SCAN gives Fe2N [Pbcn] (remark: doubtful: it includes the strain energy of another functional's geometry) an energy relative to the P-31m structure of 11.92 meV/atom.